First-principles data

With DFT (PBEsol), we obtain for ScPd2In2 (P-3m1) a cell volume (5 atoms) of 97.57 Å³.
Calculations on Mg17Zn5Ga2Se24 (Pm) with HSEsol yield a volume of the unit cell (48 atoms) of 1202 Å³.
With DFT (PBEsol), we obtain for CaAg2Se4 (I4_1/a) a volume of the unit cell of 672.2 Å³ and a number of atoms in the cell of 28.
Calculations on Fr2NaAmCl6 (Fm-3m) with r2SCAN+rVV10 yield a volume of the unit cell (Z = 4) of 1266 Å³.